Calculated properties

With PBEsol, we obtain for MgHgBeS3 [Imm2] (-4.5% biaxial strain in the (001) plane, other dimensions held) a calculated smallest direct gap of 1.680 eV. Calculations on C₁₆H₁₀AuN₆NaS₆ [#14] with r2SCAN+rVV10 yield a hole mass (at 6° from [10−1]) of 2.9 m_e, a hole mass (along b) of 3.9 m_e and a hole mass (at 22° from the normal to the ab plane) of 4.2 m_e.